Computed values

Calculations on CaYCo2Ga [Imm2] with vdW-DF-cx yield a conventional cell volume (Z = 2) of 179.3 Å³.
With PET-OMAD-S (machine-learned potential), we obtain for CsGaS2 [I4/mcm] a conventional cell volume of 429.4 Å³ and a number of atoms in the cell of 16.
With r2SCAN meta-GGA, we obtain for GaAuSi2Sb4 [No. 82] a conventional cell volume (16 atoms) of 452.2 Å³ and a volume per atom of 28.26 Å³.
Calculations on LiNbO2 [P63/mmc] with r²SCAN+D3(BJ)-ATM yield a conventional cell volume (Z = 2) of 75.41 Å³ and a volume per atom of 9.426 Å³.
Calculations on Al7Ni [No. 69] with r2SCAN meta-GGA yield a conventional cell volume (Z = 4) of 474.8 Å³.
Calculations on Si3C4 [No. 12] with GFN1-xTB (tight binding) yield a conventional cell volume of 295.4 Å³ and a number of atoms in the cell of 28.
Calculations on Cu3IrY2 [No. 166] with DFT (PBEsol) yield a conventional cell volume (hexagonal axes) of 295.1 Å³, a number of formula units Z of 3 and a volume per atom of 16.40 Å³.
With mBEEF, we obtain for CaLaSn4 [F-43m] a conventional cell volume of 680.2 Å³ and a number of formula units Z of 4.
With DFT (PBEsol), we obtain for GeBi2Te4 [No. 119] a conventional cell volume (Z = 2) of 453.4 Å³.
With r2SCAN meta-GGA, we obtain for Ti7HfSi7Ge [No. 6] a conventional cell volume of 243.2 Å³ and a number of atoms in the cell of 16.
With PET-MAD-S 1.6 (machine-learned potential), we obtain for WMgF6 [No. 225] a conventional cell volume (Z = 4) of 490.6 Å³.
Calculations on HfNp3Na3S8 [No. 166] with r2SCAN meta-GGA yield a conventional cell volume (hexagonal axes) of 1115 Å³ and a number of atoms in the cell of 45.
With r²SCAN+rVV10, we obtain for P4Se2S2 [No. 36] a conventional cell volume of 868.2 Å³, a number of atoms in the cell of 32 and a volume per atom of 27.13 Å³.
With PET-OMAD-S (machine-learned potential), we obtain for RhAsTe [No. 198] a conventional cell volume of 234.3 Å³ and a number of atoms in the cell of 12.
Calculations on MgYPdCu [F-43m] with MS2 yield a conventional cell volume of 294.7 Å³ and a number of atoms in the cell of 16.
Calculations on TaO2Cl2 [No. 2] with r²SCAN+rVV10 yield a conventional cell volume of 182.5 Å³ and a number of atoms in the cell of 10.
With r²SCAN+U, we obtain for Li4Mn3V3W2O16 [Cm] a conventional cell volume of 603.7 Å³, a number of atoms in the cell of 56 and a volume per atom of 10.78 Å³.
With r2SCAN meta-GGA, we obtain for VIrIn7O8 [No. 216] a conventional cell volume (Z = 4) of 1057 Å³.
Calculations on PtCoHf2Si4 [No. 6] with MACE-MPA-0 (machine-learned potential) (remark: doubtful: it relaxed to a cell whose proportions differ from the given one's by over 8%) yield a conventional cell volume (Z = 1) of 124.6 Å³.
With r2SCAN meta-GGA, we obtain for Ta2Pb3Sb2O13 [No. 8] a conventional cell volume of 584.4 Å³ and a number of formula units Z of 2.
Calculations on Al4InN5 [No. 4] with HSE06 hybrid DFT yield a conventional cell volume of 224.6 Å³ and a number of formula units Z of 2.
Calculations on Fe2Co2Pd [I4/mmm] with DFT (PBEsol) yield a conventional cell volume of 117.2 Å³ and a number of formula units Z of 2.
With r²SCAN+rVV10, we obtain for WVSn2O6 [No. 1] a conventional cell volume of 149.3 Å³ and a number of formula units Z of 1.
With DFT (PBEsol), we obtain for β-SrSi2 a conventional cell volume (Z = 4) of 264.7 Å³ and a volume per atom of 22.06 Å³.